Simulation summary

ScNb₂Si₂ (P4/mbm, tetragonal) by HSE06 → unit cell volume 162.9 Å³, number of formula units Z 2
LaPtAs (I4₁md, tetragonal) by OFR2 → volume of the unit cell (Z = 4) 267.0 Å³, volume per atom 22.25 Å³
Ti₂PBr (P-6m2, hexagonal) by PBE → unit cell volume 68.02 Å³, number of formula units Z 1
Al2V3SiO8 (Amm2) by r2SCAN+U → unit cell volume 1098 Å³, number of formula units Z 8
Li₂MgSi (F-43m, cubic) by PBEsol0 → cell volume V 250.9 Å³, number of atoms in the cell 16
CuZrN2 (R-3m) by MACE-MPA-0 (machine-learned potential) → unit cell volume (hexagonal axes, 12 atoms) 132.0 Å³
ordered Ge₀.₁₂₅Si₀.₈₇₅ (Pm, monoclinic) by r²SCAN → volume of the unit cell 163.5 Å³, number of atoms in the cell 8
Hf₄N (Pm-3m, cubic) by TM → conventional cell volume (Z = 1) 89.39 Å³
La₂Pt₅Bi₃ (Ibam, orthorhombic) by r²SCAN → conventional cell volume (40 atoms) 954.8 Å³
IrZnIn (P4₂/mmc, tetragonal) by r²SCAN → unit cell volume (Z = 2) 115.0 Å³
Ni₅Pd₃B₄ (Cm, monoclinic) by r²SCAN → cell volume 252.1 Å³, number of atoms in the cell 24
CoCuAl2 (P4/mmm) by PET-OMat-S (machine-learned potential) → volume of the conventional unit cell (Z = 1) 49.49 Å³, volume per atom 12.37 Å³
Ga2PAs (R-3m) by PET-OMAD-S (machine-learned potential) → volume of the conventional unit cell (hexagonal axes, 24 atoms) 517.6 Å³
TeO3 (R-3c) by r²SCAN → unit-cell volume (hexagonal axes, Z = 6) 275.6 Å³, volume per atom 11.48 Å³
CuZn₄O₅ (Imm2, orthorhombic) by MACE-MPA-0 (machine-learned potential) → volume of the unit cell 247.3 Å³, number of formula units Z 2, volume per atom 12.36 Å³
GeSi₂C₃ (P3m1, trigonal) by PBEsol → volume of the unit cell 65.64 Å³, number of atoms in the cell 6
Li₄Sr₃Sb₄ (Immm, orthorhombic) by r²SCAN → unit cell volume 576.4 Å³, number of formula units Z 2
TiFe₄Al₃ (P4/mmm, tetragonal) by r²SCAN → unit-cell volume 98.56 Å³, number of atoms in the cell 8, volume per atom 12.32 Å³
Pd₆TlTe₂ (I4mm, tetragonal) by r2SCAN+rVV10 → unit cell volume 340.4 Å³, number of formula units Z 2
BaY₂O₄ (Pnma, orthorhombic) by r²SCAN → unit cell volume (28 atoms) 436.2 Å³, volume per atom 15.58 Å³
SrLuAlO₄ (I4mm, tetragonal) by r²SCAN → volume of the unit cell (Z = 2) 162.5 Å³
MnRh₂Al₄ (R-3m, rhombohedral) by r²SCAN → conventional cell volume (hexagonal axes) 309.8 Å³, number of formula units Z 3
Mg₂LiPd (Fm-3m, cubic) by PET-OMat-S (machine-learned potential) → unit cell volume (Z = 4) 273.1 Å³
La₄IrRh₃Au₂ (Cm, monoclinic) by HSE06 → volume of the conventional unit cell 466.2 Å³, number of formula units Z 2